r²SCAN+rVV10 predicts that hexagonal NpCsSe₂ (P6₃/mmc) has an E_hull of 0.0 meV atom⁻¹, a cohesive energy (E_coh) of 4.58 eV atom⁻¹, a volumetric mass density of 6.47 g/cm^3 and a formation energy per atom including spin-orbit coupling of -1.753 eV atom⁻¹. r²SCAN+rVV10 predicts that monoclinic ScSbS₃ (P2₁/m) has an E_hull of 48 meV atom⁻¹, a cohesive energy (E_coh) of 4.47 eV atom⁻¹, a volumetric mass density of 3.76 g/cm^3 and a formation energy per atom including spin-orbit coupling of -1.214 eV atom⁻¹. r2SCAN gives RbUOsO6 (Imma) an E_hull of 8 meV atom⁻¹, a cohesive energy (E_coh) of 5.77 eV atom⁻¹, a volumetric mass density of 6.74 g/cm^3 and a formation energy per atom including spin-orbit coupling of -2.321 eV atom⁻¹. r2SCAN predicts that orthorhombic Lu₂Li₄O₅ (Cmmm) has an E_hull of 57 meV atom⁻¹, a cohesive energy (E_coh) of 5.45 eV atom⁻¹ and a volumetric mass density of 5.94 g/cm^3. r²SCAN+U+rVV10 gives RbKFe2I8 (C2/m) an E_hull of 96 meV atom⁻¹, a volumetric mass density of 3.90 g/cm^3 and a formation energy per atom including spin-orbit coupling of -0.693 eV atom⁻¹. r²SCAN+rVV10 gives monoclinic UBi₂Rb₃Te₆ (C2/m) an E_hull of 1 meV atom⁻¹, a cohesive energy (E_coh) of 3.28 eV atom⁻¹, a volumetric mass density of 6.01 g/cm^3 and a formation energy per atom including spin-orbit coupling of -0.844 eV atom⁻¹. r²SCAN+rVV10 predicts that triclinic AlC₃NS₂Cl₅ (P1̄) has an E_hull of 92 meV atom⁻¹, a cohesive energy (E_coh) of 4.32 eV atom⁻¹ and a volumetric mass density of 2.04 g/cm^3. r²SCAN+rVV10 predicts that triclinic Os₂RaF₁₂ (P1̄) has an E_hull of 0.0 meV atom⁻¹, a cohesive energy (E_coh) of 4.48 eV atom⁻¹, a volumetric mass density of 6.52 g/cm^3 and a formation energy per atom including spin-orbit coupling of -2.513 eV atom⁻¹. r²SCAN+rVV10 predicts that monoclinic BiY₂Tl₃Se₆ (C2/m) has an E_hull of 2 meV atom⁻¹, a cohesive energy (E_coh) of 4.11 eV atom⁻¹, a volumetric mass density of 7.05 g/cm^3 and a formation energy per atom including spin-orbit coupling of -1.176 eV atom⁻¹. r2SCAN gives tetragonal ZnSO₄ (I4̄) an E_hull of 15 meV atom⁻¹, a cohesive energy (E_coh) of 4.18 eV atom⁻¹ and a volumetric mass density of 2.99 g/cm^3. Experiment gives ZnSO4 (Pnma) a cohesive energy of 2389 kJ/mol (enthalpy of atomisation at 298.15 K). Experiment gives ZnSO4 (orthorhombic, Pnma) a density of 3.8 g/cm³ (298 K). r2SCAN predicts that K2PaOsO6 (Fm-3m) has an E_hull of 0.0 meV atom⁻¹, a cohesive energy (E_coh) of 5.75 eV atom⁻¹, a volumetric mass density of 7.02 g/cm^3 and a formation energy per atom including spin-orbit coupling of -2.444 eV atom⁻¹. r2SCAN gives YbAgS2 (I41/amd) an E_hull of 0.0 meV atom⁻¹, a cohesive energy (E_coh) of 4.08 eV atom⁻¹, a volumetric mass density of 6.81 g/cm^3 and a formation energy per atom including spin-orbit coupling of -1.391 eV atom⁻¹.